DFT results

When monoclinic RaSm$_{2}$W$_{4}$O$_{16}$ (space group C2/c) is calculated with HSE06 (remark: 4f moments left out), the net magnetic moment is 0.00 μB per formula unit. When Y2Zn2O5 (space group C2/m) is calculated with r²SCAN, the net magnetic moment is 0.00 μB/formula unit. When B2 TiCo is calculated with PBE+D3, the total magnetic moment is 0.8 μB/formula unit. We ran r²SCAN on cubic EuAl$_{3}$ (space group Pm$\bar{3}$m) and found that its total spin moment per formula unit is 0.00 μB. When tetragonal Gd$_{2}$O$_{2}$Te (space group I4/mmm) is calculated with HSE06 (remark: other calculations of this phase find no net moment), the total magnetic moment is 14.0 μB per formula unit. We ran r²SCAN on cubic La$_{3}$Pd$_{6}$Al$_{2}$ (space group Im$\bar{3}$m) and found that its magnetic moment is 1.30 μB per formula unit. We ran AM05 on EuCdGeSe4 (space group Ama2) (remark: in its own antiferromagnetic order) and found that its magnetic moment is 0.00 μB/formula unit. When orthorhombic CrPbO$_{4}$ (space group Cmmm) is calculated with LDA (remark: another spin order may be lower), the total magnetic moment is 1.95 μB/formula unit. When orthorhombic Ba$_{2}$Ti$_{3}$Sb$_{4}$ (space group Ibam) is calculated with r²SCAN, the total magnetic moment per formula unit is 4.00 μB. We ran r²SCAN on Na3Sc2PaSe6 (space group C2/m) and found that its magnetic moment per formula unit is 0.00 μB. We ran HSE06+D3 on trigonal Lu$_{2}$MgAl$_{4}$Te$_{4}$S$_{6}$ (space group P$\bar{3}$m1) and found that its net moment per formula unit is 0.00 μB. When LiCdSb (space group F-43m) is calculated with HSE06, the magnetic moment is 0.00 μB per formula unit. We ran r2SCAN+rVV10 on orthorhombic SrIBr (space group Pbcm) and found that its net moment is 0.00 μB per formula unit. When orthorhombic K$_{2}$PdH$_{3}$ (space group Cmcm) is calculated with r2SCAN+rVV10, the magnetic moment per formula unit is 0.00 μB. We ran GGA-PBE on rhombohedral ZnHfF$_{6}$ (space group R$\bar{3}$) and found that its magnetic moment per formula unit is 0.00 μB. We ran r²SCAN on rhombohedral LaNdCo$_{2}$ (space group R3m) (remark: 4f moments left out) and found that its net magnetic moment per formula unit is 0.00 μB.